Formula  Space group  Theory  Result
As7 C8 Si1 Ti16  P6̄m2  DFT (r2SCAN)  cell volume V (32 atoms) 422.7 Å³
Mn₅FeAs₄ (manganese iron arsenide)  Cmc2₁  DFT-PBE  unit cell volume 576.0 Å³; number of formula units Z 4
Ge1 Mo1 O4  Cc  DFT (r2SCAN)  volume of the conventional unit cell 976.3 Å³; number of formula units Z 16
Ba6 S2 Se3 Te1  C2/m  DFT (r2SCAN)  unit cell volume 881.4 Å³; number of atoms in the cell 24
Li2 O5 Si1 Ti1  Pnma  DFT (r2SCAN)  volume of the conventional unit cell (36 atoms) 363.2 Å³
As4 N3 Na1 O6  P6/mmm  DFT (LDA)  conventional cell volume 211.6 Å³; number of atoms in the cell 14
α-Bi₂Mo₃O₁₂  -  hybrid DFT (HSE06)  volume of the conventional unit cell (Z = 4) 989.4 Å³; volume per atom 14.55 Å³
Sr2OCl2  Ibam  r²SCAN+rVV10  unit cell volume (Z = 4) 489.0 Å³
CuAgC (copper silver carbide)  P3̄m1  DFT (r2SCAN)  conventional cell volume (Z = 2) 76.08 Å³
Cu17 P9 Si1  I4̄m2  DFT (r2SCAN)  cell volume V (Z = 2) 734.4 Å³
Br2 H2 Pt1  Cmmm  HSE06+D3(BJ)  volume of the unit cell 173.0 Å³; number of atoms in the cell 10
P2 Se1 Te1  R3̄m  DFT-PBEsol  unit cell volume (hexagonal axes) 243.2 Å³; number of atoms in the cell 12; volume per atom 20.27 Å³
Cu4 Mg1 Mn1 S8 Si2  Pm  DFT (r2SCAN)  cell volume V (Z = 1) 296.2 Å³
Sr2Ir2Si  C2/c  DFT (r2SCAN)  volume of the unit cell (Z = 4) 445.4 Å³; volume per atom 22.27 Å³
Cu₂NiGaO₆ (copper nickel gallium oxide)  R3  r²SCAN+U  unit cell volume (hexagonal axes) 282.9 Å³; number of atoms in the cell 30
intermetallic PdCo₃Au₃In₅  P3m1  DFT-PBEsol  cell volume V (12 atoms) 224.0 Å³
RuRe₂O₆ (ruthenium rhenium oxide)  Pbcn  DFT (r2SCAN)  unit-cell volume (Z = 4) 370.4 Å³
O6 Sb1 Sc1 Sr2  Fm3̄m  vdW-DF3-opt1  volume of the conventional unit cell (40 atoms) 523.4 Å³
intermetallic Ti₂W₃  Fmmm  DFT (r2SCAN)  unit cell volume (Z = 4) 319.7 Å³; volume per atom 15.99 Å³
HfN (hafnium nitride)  P6₃/mmc  PET-OMat-S (machine-learned potential)  unit cell volume 46.86 Å³; number of formula units Z 2; volume per atom 11.71 Å³
Al4 S2 Se1 Te1  Pm  DFT (LDA)  conventional cell volume (8 atoms) 199.9 Å³
NaLiMg4Ga2Te8  P-42m  r²SCAN+rVV10  cell volume V 522.2 Å³; number of formula units Z 1
KC₃ON₄H  P2₁/c  DFT (r2SCAN)  cell volume V 472.8 Å³; number of formula units Z 4
intermetallic Zr₂AlIn  I4/mmm  HISS  unit cell volume (8 atoms) 163.7 Å³; volume per atom 20.46 Å³